r²SCAN predicts that KNa2TaO4 [I-42m] has a conventional cell volume of 256.3 Å³ and a number of formula units Z of 2.
HSE predicts that Na2BaHfSi2O8 [P-3] has a unit cell volume of 182.7 Å³ and a number of formula units Z of 1.
HSE predicts that Pb2SnS2Se [P-3m1] has a cell volume (6 atoms) of 160.7 Å³.
r2SCAN+U gives MgMnP2O7 [P21/c] a unit cell volume of 501.6 Å³ and a number of formula units Z of 4.
LDA predicts that KCaClBr2 [Cmcm] has a unit cell volume of 562.0 Å³, a number of formula units Z of 4 and a volume per atom of 28.10 Å³.
PET-OMAD-S (machine-learned potential) predicts that Cd2HgS3 [Imm2] has a unit-cell volume (Z = 2) of 299.0 Å³ and a volume per atom of 24.92 Å³.
r2SCAN+rVV10 predicts that NaY2Po3 [P-3m1] has a volume of the unit cell of 195.1 Å³, a number of atoms in the cell of 6 and a volume per atom of 32.51 Å³.
r2SCAN+rVV10 gives ZrGe2F8 [C2/m] a volume of the conventional unit cell (22 atoms) of 331.1 Å³.
r2SCAN+rVV10 gives In4SnSe8 [R3m] a unit cell volume (hexagonal axes, Z = 3) of 1047 Å³.
r²SCAN predicts that Sr2Pt3AuPb4 [P-4m2] has a cell volume (Z = 1) of 258.3 Å³ and a volume per atom of 25.83 Å³.
r²SCAN predicts that K3Ti8O8N4 [P-3m1] has a volume of the conventional unit cell (23 atoms) of 276.0 Å³.
r²SCAN predicts that PbZn5Te6 [P3m1] has a unit cell volume (12 atoms) of 372.5 Å³.
r2SCAN+rVV10 predicts that Mo4S3Se2Te3 [P3m1] has a volume of the unit cell of 256.2 Å³, a number of formula units Z of 1 and a volume per atom of 21.35 Å³.
r2SCAN+U gives BaNiFeF7 [Cc] a volume of the unit cell (Z = 4) of 524.8 Å³.
GGA-PBEsol predicts that BaTa4O6 [P4/mmm] has a unit cell volume of 141.5 Å³ and a number of atoms in the cell of 11.
HSE gives Au2CuIn [I4/mmm] a unit-cell volume (8 atoms) of 137.3 Å³.